Simulation summary

| Compound | Space group | System | Functional | Incompressibility [GPa] | experimental value |
|---|---|---|---|---|---|
| Y2Pt2In | P4/mbm | - | r2SCAN | 107 | - |
| Co2Ni7Si3 | P4/mmm | - | r2SCAN | 233 | - |
| Cr3Mg2S8Sb | R-3m | - | r2SCAN | 76 | - |
| CaSn4Te5 | Imm2 | - | r²SCAN+rVV10 | 40 | - |
| MoNbSi | Fmmm | - | PBEsol | 228 | - |
| P3RhSi3 | P2_1 | - | r2SCAN | 132 | - |
| In4Ga2Bi3 | P-1 | - | r²SCAN+rVV10 | 37 | - |
| fluorite cerium(IV) oxide | - | geometry optimized with r2SCAN | RPA | 201 | bulk modulus = 220 GPa (fluorite) |